Calculated properties

Cu₂Ga₂Te₃S (C2, monoclinic) / r2SCAN+rVV10+SOC / ΔEf -0.40 eV atom⁻¹